Computed values

Sr2AgRhO5 (Cmcm) was studied in r2SCAN, where its 4d orbital population per Ag atom (occupied states) equals 9.6, its centre of gravity of the occupied Ag 4d states with respect to the Fermi energy equals -3.44 eV, its 4d orbital population per Rh atom (occupied states) equals 6.9, its centre of gravity of the occupied Rh 4d states with respect to the Fermi energy equals -3.65 eV, its 2p orbital population per O atom (occupied states) equals 5.0 and its centre of gravity of the occupied O 2p states with respect to the Fermi energy equals -2.96 eV. Within r2SCAN, ekanite (Ca2ThSi8O20) is found to have a 2p orbital population per O atom (occupied states) of 5.2 and a normalized first moment of the occupied O 2p projected density of states about the VBM of -2.59 eV. Within r2SCAN+rVV10, C5H11Cl2N3 (P21) is found to have a 2p orbital population per C atom (occupied states) of 2.8, a normalized first moment of the occupied C 2p projected density of states about the VBM of -5.08 eV, a 1s orbital population per H atom (occupied states) of 0.6, a normalized first moment of the occupied H 1s projected density of states about the VBM of -6.21 eV, a 2p orbital population per N atom (occupied states) of 3.7 and a normalized first moment of the occupied N 2p projected density of states about the VBM of -6.55 eV. Within r2SCAN, Ca8PdAg2 (Cm) is found to have a 4d orbital population per Pd atom (occupied states) of 9.7, a centre of gravity of the occupied Pd 4d states with respect to the Fermi energy of -3.06 eV, a 4d orbital population per Ag atom (occupied states) of 9.9 and a centre of gravity of the occupied Ag 4d states with respect to the Fermi energy of -5.09 eV. Within r2SCAN, Sr3Ni2Zn2As4 (P-3m1) is found to have a 4p orbital population per As atom (occupied states) of 4.6 and a centre of gravity of the occupied As 4p states with respect to the Fermi energy of -2.70 eV. Ba3P4 (Fdd2) was studied in r2SCAN+rVV10, where its 5p orbital population per Ba atom (occupied states) equals 6.0, its normalized first moment of the occupied Ba 5p projected density of states about the VBM equals -13.28 eV, its 3p orbital population per P atom (occupied states) equals 4.2 and its normalized first moment of the occupied P 3p projected density of states about the VBM equals -2.44 eV. ScHfN2 (R-3m) was studied in r2SCAN, where its 3d orbital population per Sc atom (occupied states) equals 1.6, its centre of gravity of the occupied Sc 3d states with respect to the Fermi energy equals -4.13 eV, its 5d orbital population per Hf atom (occupied states) equals 2.2, its centre of gravity of the occupied Hf 5d states with respect to the Fermi energy equals -4.87 eV, its 2p orbital population per N atom (occupied states) equals 4.2 and its centre of gravity of the occupied N 2p states with respect to the Fermi energy equals -5.07 eV. Within r2SCAN+rVV10, C20H16N6O8S2 (P-1) is found to have a 2p orbital population per N atom (occupied states) of 3.2, a normalized first moment of the occupied N 2p projected density of states about the VBM of -7.02 eV, a 3p orbital population per S atom (occupied states) of 3.8 and a normalized first moment of the occupied S 3p projected density of states about the VBM of -4.26 eV. ErCoSn (Pnma) was studied in r2SCAN, where its 5d orbital population per Er atom (occupied states) equals 2.2, its centre of gravity of the occupied Er 5d states with respect to the Fermi energy equals -2.29 eV, its 3d orbital population per Co atom (occupied states) equals 7.8, its centre of gravity of the occupied Co 3d states with respect to the Fermi energy equals -2.13 eV, its 5s orbital population per Sn atom (occupied states) equals 1.3 and its centre of gravity of the occupied Sn 5s states with respect to the Fermi energy equals -8.01 eV. Within r2SCAN, Y6In2C (Fm-3m) is found to have a 4d orbital population per Y atom (occupied states) of 2.0, a centre of gravity of the occupied Y 4d states with respect to the Fermi energy of -1.78 eV, a 5s orbital population per In atom (occupied states) of 1.2, a centre of gravity of the occupied In 5s states with respect to the Fermi energy of -5.77 eV, a 5p orbital population per In atom (occupied states) of 2.6 and a centre of gravity of the occupied In 5p states with respect to the Fermi energy of -1.72 eV. Zr2Rh3In2 (R-3m) was studied in r2SCAN, where its 4d orbital population per Zr atom (occupied states) equals 2.8, its centre of gravity of the occupied Zr 4d states with respect to the Fermi energy equals -3.01 eV, its 4d orbital population per Rh atom (occupied states) equals 8.3, its centre of gravity of the occupied Rh 4d states with respect to the Fermi energy equals -3.03 eV, its 5s orbital population per In atom (occupied states) equals 1.1 and its centre of gravity of the occupied In 5s states with respect to the Fermi energy equals -6.41 eV. Within r2SCAN+rVV10, CaMo6Te6 (P-6) is found to have a 4d orbital population per Mo atom (occupied states) of 5.2, a centre of gravity of the occupied Mo 4d states with respect to the Fermi energy of -3.09 eV, a 5s orbital population per Te atom (occupied states) of 1.8, a centre of gravity of the occupied Te 5s states with respect to the Fermi energy of -12.03 eV, a 5p orbital population per Te atom (occupied states) of 4.4 and a centre of gravity of the occupied Te 5p states with respect to the Fermi energy of -3.57 eV. Within r2SCAN, ordered AuIn0.5Ga0.5 (P2_1/m) is found to have a 5d orbital population per Au atom (occupied states) of 9.6, a centre of gravity of the occupied Au 5d states with respect to the Fermi energy of -5.10 eV, a 5s orbital population per In atom (occupied states) of 1.3, a centre of gravity of the occupied In 5s states with respect to the Fermi energy of -5.23 eV, a 5p orbital population per In atom (occupied states) of 2.0 and a centre of gravity of the occupied In 5p states with respect to the Fermi energy of -3.82 eV. Ba2ZnIn4Ga3 (P-4m2) was studied in r2SCAN, where its 5p orbital population per Ba atom (occupied states) equals 5.9, its centre of gravity of the occupied Ba 5p states with respect to the Fermi energy equals -13.86 eV, its 3d orbital population per Zn atom (occupied states) equals 10, its centre of gravity of the occupied Zn 3d states with respect to the Fermi energy equals -7.37 eV, its 5s orbital population per In atom (occupied states) equals 1.2 and its centre of gravity of the occupied In 5s states with respect to the Fermi energy equals -5.66 eV. Within r2SCAN, Sc2Zn3In3 (Pmmm) is found to have a 3d orbital population per Sc atom (occupied states) of 2.2, a centre of gravity of the occupied Sc 3d states with respect to the Fermi energy of -1.48 eV, a 3d orbital population per Zn atom (occupied states) of 10, a centre of gravity of the occupied Zn 3d states with respect to the Fermi energy of -7.29 eV, a 5s orbital population per In atom (occupied states) of 1.3 and a centre of gravity of the occupied In 5s states with respect to the Fermi energy of -5.79 eV. Within r2SCAN, CoNi7 (P-6m2) is found to have a 3d orbital population per Co atom (occupied states) of 7.7, a centre of gravity of the occupied Co 3d states with respect to the Fermi energy of -3.11 eV, a 3d orbital population per Ni atom (occupied states) of 8.8 and a centre of gravity of the occupied Ni 3d states with respect to the Fermi energy of -2.41 eV. Li4Dy3YS8 (R-3m) was studied in r2SCAN, where its 5d orbital population per Dy atom (occupied states) equals 1.8, its 4d orbital population per Y atom (occupied states) equals 1.8, its 3p orbital population per S atom (occupied states) equals 4.9 and its normalized first moment of the occupied S 3p projected density of states about the VBM equals -1.78 eV. ScZr3Rh4 (Pmmm) was studied in r2SCAN, where its 3d orbital population per Sc atom (occupied states) equals 1.7, its centre of gravity of the occupied Sc 3d states with respect to the Fermi energy equals -2.80 eV, its 4d orbital population per Zr atom (occupied states) equals 2.9, its centre of gravity of the occupied Zr 4d states with respect to the Fermi energy equals -3.08 eV, its 4d orbital population per Rh atom (occupied states) equals 8.3 and its centre of gravity of the occupied Rh 4d states with respect to the Fermi energy equals -3.22 eV. PtGa5 (P21/m) was studied in r2SCAN, where its 5d orbital population per Pt atom (occupied states) equals 8.9, its centre of gravity of the occupied Pt 5d states with respect to the Fermi energy equals -4.37 eV, its 4s orbital population per Ga atom (occupied states) equals 1.1, its centre of gravity of the occupied Ga 4s states with respect to the Fermi energy equals -6.31 eV, its 4p orbital population per Ga atom (occupied states) equals 2.0 and its centre of gravity of the occupied Ga 4p states with respect to the Fermi energy equals -4.07 eV. TmTe3 (Cmcm) was studied in r2SCAN+rVV10, where its 5d orbital population per Tm atom (occupied states) equals 2.0, its 5s orbital population per Te atom (occupied states) equals 1.8, its centre of gravity of the occupied Te 5s states with respect to the Fermi energy equals -11.25 eV, its 5p orbital population per Te atom (occupied states) equals 4.3 and its centre of gravity of the occupied Te 5p states with respect to the Fermi energy equals -2.90 eV. Within r2SCAN, Mg3SiO4F2 (Pnma) is found to have a 3p orbital population per Si atom (occupied states) of 0.9, a normalized first moment of the occupied Si 3p projected density of states about the VBM of -3.61 eV, a 2p orbital population per O atom (occupied states) of 5.3, a normalized first moment of the occupied O 2p projected density of states about the VBM of -2.01 eV, a 2p orbital population per F atom (occupied states) of 5.8 and a normalized first moment of the occupied F 2p projected density of states about the VBM of -3.29 eV. Sc3ZrBi4 (Cmmm) was studied in r2SCAN+rVV10, where its 6p orbital population per Bi atom (occupied states) equals 3.9 and its centre of gravity of the occupied Bi 6p states with respect to the Fermi energy equals -3.01 eV. Within r2SCAN+rVV10, C14H4N4F6 (P-1) is found to have a 2p orbital population per F atom (occupied states) of 5.2 and a normalized first moment of the occupied F 2p projected density of states about the VBM of -5.49 eV. Within r2SCAN+rVV10, C5H7N3OS2 (P-1) is found to have a 2p orbital population per C atom (occupied states) of 2.6, a normalized first moment of the occupied C 2p projected density of states about the VBM of -5.76 eV, a 1s orbital population per H atom (occupied states) of 0.6, a normalized first moment of the occupied H 1s projected density of states about the VBM of -5.98 eV, a 2p orbital population per O atom (occupied states) of 4.6 and a normalized first moment of the occupied O 2p projected density of states about the VBM of -3.91 eV.